First-principles data

trigonal CaCd2As2 (No. 164) by r²SCAN → single-axis rms displacement u_rms (Ca, 0 K) 0.056 Å, single-axis rms displacement u_rms (Cd, 0 K) 0.044 Å, single-axis rms displacement u_rms (As, 0 K) 0.043 Å
tetragonal Ti5GeSb2 (No. 140) by r²SCAN → single-axis rms displacement u_rms (Ti, 0 K) 0.043 Å, single-axis rms displacement u_rms (Ge, 0 K) 0.038 Å, single-axis rms displacement u_rms (Sb, 0 K) 0.034 Å
Ba3ScIrO6 (R-3c) by r²SCAN → single-axis rms displacement u_rms (Ba, 0 K) 0.035 Å, single-axis rms displacement u_rms (Sc, 0 K) 0.039 Å, single-axis rms displacement u_rms (Ir, 0 K) 0.026 Å, single-axis rms displacement u_rms (O, 0 K) 0.057 Å
cubic TaMnFeGe (No. 216) by r²SCAN → single-axis rms displacement u_rms (Ta, 0 K) 0.026 Å, single-axis rms displacement u_rms (Mn, 0 K) 0.035 Å, single-axis rms displacement u_rms (Fe, 0 K) 0.036 Å, single-axis rms displacement u_rms (Ge, 0 K) 0.035 Å
ZnPtF6 (R-3) by r²SCAN → single-axis rms displacement u_rms (Zn, 0 K) 0.043 Å, single-axis rms displacement u_rms (Pt, 0 K) 0.030 Å, single-axis rms displacement u_rms (F, 0 K) 0.062 Å
hexagonal YMgAg (No. 189) by r²SCAN → single-axis rms displacement u_rms (Y, 0 K) 0.045 Å, single-axis rms displacement u_rms (Mg, 0 K) 0.061 Å, single-axis rms displacement u_rms (Ag, 0 K) 0.044 Å
cubic K2Sn2O3 by r²SCAN → single-axis rms displacement u_rms (K, 0 K) 0.061 Å, single-axis rms displacement u_rms (Sn, 0 K) 0.038 Å, single-axis rms displacement u_rms (O, 0 K) 0.072 Å
CaCr2O4 (Pmmn) by r²SCAN+U → single-axis rms displacement u_rms (Ca, 0 K) 0.046 Å, single-axis rms displacement u_rms (Cr, 0 K) 0.035 Å, single-axis rms displacement u_rms (O, 0 K) 0.051 Å
Ta5Sb4 (I4/m) by r²SCAN → single-axis rms displacement u_rms (Ta, 0 K) 0.029 Å, single-axis rms displacement u_rms (Sb, 0 K) 0.033 Å
Ba2SrO3 (Fddd) by r²SCAN → single-axis rms displacement u_rms (Ba, 0 K) 0.038 Å, single-axis rms displacement u_rms (Sr, 0 K) 0.041 Å, single-axis rms displacement u_rms (O, 0 K) 0.069 Å
hexagonal Pr4NS3Cl3 (No. 186) by r²SCAN → single-axis rms displacement u_rms (Pr, 0 K) 0.039 Å, single-axis rms displacement u_rms (N, 0 K) 0.055 Å, single-axis rms displacement u_rms (S, 0 K) 0.055 Å, single-axis rms displacement u_rms (Cl, 0 K) 0.061 Å
cubic Fe7Pt (No. 229) by r²SCAN → single-axis rms displacement u_rms (Fe, 0 K) 0.039 Å, single-axis rms displacement u_rms (Pt, 0 K) 0.027 Å